First-principles data

| Compound | Space group | System | Method | Result |
|---|---|---|---|---|
| Pb6HgSTe6 | R3m | - | GFN1-xTB (tight binding) | minimum optical phonon frequency ω_min at the Γ point (imaginary modes negative) 34.80 1/cm |
| (11-20) Ti4GaC2S surface | P-6m2 | 6.2 Å thin film | r²SCAN+D3(BJ)-ATM | density of electronic states g(E) within roughly 0.2 eV on either side of the Fermi level 0.515 states/eV per atom |
| Na2InPuTe4 | P2/m | - | r²SCAN+rVV10 | density of states at the Fermi energy including spin-orbit interaction 0.18 per eV per atom |
| MgAlSi | P4/nmm | - | r2SCAN meta-GGA | E_f 0.0 eV/atom |
| MnAu5 | P-62m | - | PET-OMat-S (machine-learned potential) | minimum optical phonon frequency ω_min at the Γ point (imaginary modes negative) 48.51 1/cm |
| ScCu3Ga2 | P6/mmm | along: 0 0 1 | r2SCAN meta-GGA | σ_ideal (tension ∥ c) 17.1 GPa; ε at σ_max in tension 20 % |
| Mg3Rh2Cu3 | Pmmm | - | r2SCAN meta-GGA | ε′(633 nm) -7.1; dielectric loss factor ε″ at 633 nm wavelength 17 |
| Ca2YPt3 | Cmmm | - | r2SCAN meta-GGA | mean atomic volume 21 Å³/atom |
| BaAlSi4O3N5 | Cmc2_1 | - | r2SCAN meta-GGA | C44 93.4 GPa; C55 95.8 GPa; C66 46.0 GPa |
| hcp In | P63/mmc | - | HSE06 hybrid DFT | density of electronic states g(E) within roughly 0.2 eV on either side of the Fermi level 0.383 states/eV per atom; mean magnitude of the group velocity on the Fermi surface 15.83 10⁵ m/s |
| RhZn4 | I4/m | - | r2SCAN meta-GGA | N(E_F) 0.31 per eV per atom |
| double perovskite Sr2CuIrO6 | - | - | r2SCAN meta-GGA | C16 4.7 GPa |